Simulation summary

Np₂N₂Se (space group P-3m1)
functional: r²SCAN
atomic volume: 18 Å³ per atom

Sn₆Co₄Ca (space group I-42m)
functional: r²SCAN
atomic volume: 19 Å³ per atom

IrRhSr₂N₂ (space group Pmmm)
functional: r²SCAN
Fermi-level DOS including spin-orbit effects: 0.32 per eV per atom

Ca₅GeBr₁₂ (space group C2/m), at 300 K
functional: r2SCAN+rVV10
frequency at 50% cumulative lattice thermal conductivity for 100 nm grains: 44 cm-1
frequency at 90% cumulative lattice thermal conductivity for 100 nm grains: 89 cm-1

MgCdSe2 (space group Pmmn)
functional: r²SCAN
static dielectric constant ε_0: 26

Pd₃NiTiZr₂As₄ (space group Pm)
functional: r²SCAN
magnitude of the Ni quadrupole coupling constant: 2.20 MHz
highest-frequency Ni NQR line: 1.24 MHz

MnZn₄O₅ (space group P3m1)
functional: HSE06
calculated minimum direct energy gap: 1.52 eV

(100)-oriented Al₄CuPdY₂ surface (space group Amm2), terminated by half a layer of YCu, with Al beneath
functional: r²SCAN
vacuum work function: 3.1 eV

CoZnGa (space group P4/nmm)
functional: r²SCAN
calculated density: 8.47 g/cm^3
E_hull (compound itself excluded from the hull): 116 meV atom⁻¹
E_coh per atom: 3.04 eV/atom
DOS at E_F: 0.39 per eV per atom

Bi2Se3 (space group P21/m)
functional: r2SCAN+rVV10
specific heat capacity at constant volume c_V (T = 298 K): 0.186 J/g·K

Cd2GeCl6 (space group P-31m)
functional: r2SCAN+rVV10
main component V_zz of the EFG tensor at Cl: -2.77 ×10²¹ V/m²
(V_xx − V_yy)/V_zz at the Cl site: 0.13
magnitude of the Cl quadrupole coupling constant: 5.48 MHz
highest-frequency Cl NQR line: 2.75 MHz

FeSeCl₇ (space group P1)
functional: HSE06
calculated E_g: 3.4 eV

IrW, thin film exposing the (110) face, about 8 Å thick ({100} on the underlying cubic axes)
functional: WC
calculated E_g: 0.0 eV

Y₅FrS₈ (space group C2/m)
functional: HSE06
calculated E_g: 3.1 eV

Sn₄CuPt₃Ba₂ (space group P-4m2), +3% uniaxial strain along [001]
functional: HISS+SOC
calculated E_g: 0.0 eV

Ti₃Te (space group I-4)
functional: r²SCAN
modulus of rigidity: 42.0 GPa
modulus of elasticity in tension: 112 GPa
Poisson's ratio: 0.34
calculated density: 6.13 g/cm^3
bulk modulus (K): 117 GPa
universal anisotropy factor A_U: 1.1

HfZrV2Se8 (space group P2/m), at 3 GPa
functional: rev-vdW-DF2
density of states within about 0.4 eV of the Fermi energy: 0.513 states/eV per atom
degree of spin polarisation around E_F: 47.89 %
highest spin moment of any atom: 1.147 μ_B

Cu2SiTe3 (space group Cc), interstitial H
functional: HSE06
(0/-1) thermodynamic transition level above the valence band edge: 0.03 eV
(0/-1) thermodynamic transition level below the conduction band edge: 0.84 eV

AlGa₃Ru₄ (space group Pmmm)
functional: r²SCAN
Im ε_inter at ħω = 3 eV: 11
Im ε_inter at ħω = 5 eV: 5.5

BaSn2Bi3 (space group Pmmn)
functional: r2SCAN+rVV10
Im ε_inter at ħω = 0.5 eV: 37
Im ε_inter at ħω = 0.75 eV: 39
Im ε_inter at ħω = 1 eV: 34
Im ε_inter at ħω = 1.25 eV: 32
Im ε_inter at ħω = 1.5 eV: 28
Im ε_inter at ħω = 2 eV: 21

AlRh₂Si₂ (space group P-3m1)
functional: HISS
remark: without LO-TO splitting
highest-frequency Γ mode without LO–TO splitting: 395 cm-1

Mg4Pd2GaAl (space group P-6m2), (11-20) surface, 6.6 Å film
functional: BEEF-vdW
vacuum work function: 4.2 eV

Ag₂Ba₃Sb₄ (space group C2/m)
functional: PET-MAD-S 1.6 (machine-learned potential)
atomic volume: 33 Å³ per atom

AuPdMg₃ (space group Cmcm)
functional: r²SCAN
main component V_zz of the EFG tensor at Pd: -1.63 ×10²¹ V/m²
(V_xx − V_yy)/V_zz at the Pd site: 0.12
magnitude of the Pd quadrupole coupling constant: 26.0 MHz
highest-frequency Pd NQR line: 7.77 MHz

Sb2Te3 (space group P-3m1), (0001) surface, ending in Te over Sb
functional: r2SCAN+rVV10
cleavage energy E_cl: 19.1 meV Å⁻²
mean of the two principal surface stresses (tension positive): 0.1 N/m

amorphous Hf₀.₃₆Ta₀.₂₉Al₀.₁₈Zr₀.₁₇O₂.₀₆
functional: r2SCAN with HSE06's shift
remark: a learned potential made the glass
calculated E_Tauc: 4.880 eV
refractive index at 633 nm: 2.084

Ag₂NbZr₃ (space group P4/mmm)
functional: LDA
density of states within about 0.2 eV of the Fermi energy: 1.087 states/eV per atom

C₁₅H₁₀MnO₇ (space group C2/c)
functional: r2SCAN+rVV10
antiferromagnetic ordering temperature: 13 K
mean-field critical temperature: 24 K
Curie-Weiss temperature θ_CW: -27 K
width of the magnon spectrum: 2.6 meV
largest spin-wave velocity: 1.3 km s⁻¹
slowest magnon speed: 0.87 km s⁻¹

(110)-oriented La₂Po₂O₇ surface (space group Fd-3m)
functional: r²SCAN
remark: perhaps lowered by a distortion
surface formation energy: 0.7 J/m²

InCdPS (space group R3m)
functional: r²SCAN
remark: without LO-TO splitting
highest-frequency Γ mode without LO–TO splitting: 316 cm-1

Ni₉V₂Mg (space group P4/mmm)
functional: r²SCAN
average volume of magnesium atoms by Bader partitioning: 4.8 Å³
average volume of vanadium atoms by Bader partitioning: 9.0 Å³
average volume of nickel atoms by Bader partitioning: 12.3 Å³

HfNiBi (space group F-43m), -1.5% biaxial strain in the (110) plane
functional: HSE06
lowest ω_opt(Γ) (< 0 if imaginary): 134.8 cm-1